Hg3AsO4 (space group P21/c)
functional: r2SCAN
calculated hydrostatic deformation potential of the gap (dE_g/dlnV): 1.78 eV
calculated logarithmic volume derivative of the minimum direct bandgap: 0.09 eV